{"compound": "Y4GaTe3", "space_group": "P2/c", "method": "PBEsol", "total spin moment [μB per formula unit]": 0.00}
{"compound": "Te2S6", "space_group": "P21/c", "method": "r2SCAN+rVV10", "total magnetic moment per formula unit [μB]": 0.00}
{"compound": "ZnSb2", "space_group": "P42/mnm", "method": "r2SCAN+rVV10", "total magnetic moment [μB per formula unit]": 0.00}
{"compound": "Ba3Au2Se2", "space_group": "I213", "method": "r2SCAN", "total spin moment [μB/formula unit]": 0.00}
{"compound": "La4MgTi3O12", "space_group": "P-1", "method": "r2SCAN", "total magnetization [μB per formula unit]": 2.0}
{"compound": "Ba2RuCoO6", "space_group": "P3m1", "method": "PBE+U", "remark": "another spin order may be lower", "total magnetization [μB per formula unit]": 3.58}
{"compound": "AgAlSnSe4", "space_group": "Imma", "method": "HSE06", "magnetic moment [μB/formula unit]": 0.00}
{"compound": "RbLiO", "space_group": "P4/nmm", "method": "r2SCAN+rVV10", "total magnetic moment per formula unit [μB]": 0.00}
{"compound": "NiBTe3", "space_group": "P-3m1", "method": "r2SCAN+rVV10", "magnetic moment [μB/formula unit]": 0.00}
{"compound": "Ba3LaSb2", "space_group": "Immm", "method": "r2SCAN+rVV10", "magnetic moment [μB per formula unit]": 0.00}
{"compound": "WGa9", "space_group": "Cmme", "method": "r2SCAN", "total spin moment [μB/formula unit]": 0.00}
{"compound": "K6Ti2O7", "space_group": "P21/c", "method": "r2SCAN", "magnetic moment per formula unit [μB]": 0.00}
{"compound": "Tl2NiVO4", "space_group": "Imma", "method": "r2SCAN", "remark": "another spin order may be lower", "magnetic moment [μB per formula unit]": 2.99}
{"compound": "MnFe5Pd2", "space_group": "Pmmm", "method": "vdW-DF2", "remark": "another spin order may be lower", "net moment [μB/formula unit]": 17.85}
{"compound": "CuCoHfS4", "space_group": "Imma", "method": "r2SCAN", "total spin moment per formula unit [μB]": 0.00}
{"compound": "Na2LaO(PO4)", "space_group": "Pna21", "method": "PBEsol", "net magnetic moment [μB per formula unit]": 0.00}
{"compound": "Na2HgSe2", "space_group": "Ibam", "method": "r2SCAN+rVV10", "magnetic moment per formula unit [μB]": 0.00}
{"compound": "TiTaO4", "space_group": "P21", "method": "SCAN", "remark": "the magnetic order is undecided", "total spin moment per formula unit [μB]": 1.00}
{"compound": "Ba2P2O7", "space_group": "C2/c", "method": "r2SCAN", "total magnetic moment [μB/formula unit]": 0.00}
{"compound": "half-Heusler LuPtSb", "method": "r2SCAN", "total magnetic moment [μB per formula unit]": 0.00}
{"compound": "monoclinic CuNb2O6", "space_group": "P21/c", "method": "r2SCAN+U", "M_tot per f.u. [Bohr magnetons]": 0.00}
{"compound": "Na2Sr7O8", "space_group": "R-3m", "method": "r2SCAN+rVV10", "total spin moment [μB/formula unit]": 0.00}
{"compound": "Sr2CaHf3(BO3)6", "space_group": "R3", "method": "PBE0", "net moment [μB/formula unit]": 0.00}
{"compound": "Ti2Br", "space_group": "P-3m1", "method": "rev-vdW-DF2", "M_tot per f.u. [Bohr magnetons]": 0.00}